Computed values

## CaMg₂Sb₂ (P3̄m1, trigonal), (0001) surface plane, Mg termination above Sb
r²SCAN+rVV10 results
calculated gap at face: 1.14 eV

## La₃MnFeS₇ (P6₃, hexagonal), (101̄0) surface plane, S termination above S and La
r2SCAN results
calculated gap at face: 0.91 eV

## SrS2 (I4/mcm), (112) surface, ending in S over Sr2S2
r2SCAN results
calculated gap at face: 1.67 eV

## Sb₂AsS₂ (C2/m, monoclinic), (101̄) surface plane, S termination above Sb and As
r²SCAN+rVV10 results
calculated gap at face: 0.35 eV

## Ba₃Bi₂TeO₉ (P3̄c1, trigonal), (0001) surface plane, half a layer of Te termination above 3 O
r2SCAN results
calculated gap at face: 1.35 eV

## CaSi₂B₂O₈ (P1̄, triclinic), (001) surface plane, O termination above 2 O
r2SCAN results
calculated gap at face: 5.16 eV